We ran r2SCAN on rutile ZnF2 in P42/mnm and found that its formation energy is -2.59 eV/atom. Measurements on it find a formation enthalpy of -764 kJ/mol (tetragonal).

We ran r2SCAN on hexagonal intermetallic Ba$_{4}$SrAl$_{6}$ in No. 187 and found that its formation energy is -0.27 eV/atom.

We ran HSE06+D3(BJ) on rhombohedral Y$_{2}$SSe$_{2}$ in No. 160 and found that its formation energy is -2.22 eV/atom.

When trigonal tin zinc selenide (SnZnSe$_{2}$) in No. 156 is calculated with PET-OMAD-S+D3(BJ) (machine-learned potential), the formation energy is -0.34 eV/atom.

When triclinic palladium sulfide (Pd$_{13}$S$_{2}$) in No. 2 is calculated with r2SCAN, the formation energy is -0.10 eV/atom.

We ran HSE06 on tetragonal K$_{3}$Ta(O$_{2}$)$_{4}$ (potassium tetraperoxotantalate) in No. 121 and found that its formation energy is -1.44 eV/atom.

We ran HSE06 on tetragonal platinum aluminum germanide (PtAl$_{4}$Ge) in No. 123 and found that its formation energy is -0.55 eV/atom.

We ran r²SCAN+U on Y2CrVO8 in F222 and found that its formation energy is -3.01 eV/atom.